Within r²SCAN+SOC, hole carriers in calcium magnesium silicide (Pnma) (remark: The undoped crystal's own electrons and holes change the coefficient by 10 μV/K or more up to 10¹⁸ per cm³ at 300 K, up to 10¹⁹ at 600 K and up to 10²⁰ at 900 K, and the second set's often at heavier doping and lower temperature too. Those values, of which some even have their sign reversed, hang on the gap, and on giving electrons and holes the same relaxation time. r2SCAN usually makes a gap too narrow. HSE06 gives these bands a gap of 0.29 eV) is found to have a S (900 K, doping 1e+18 cm⁻³) of -25 uV/K, a S (900 K, doping 1e+20 cm⁻³) of 145 uV/K and a S (900 K, doping 1e+21 cm⁻³) of 97 uV/K.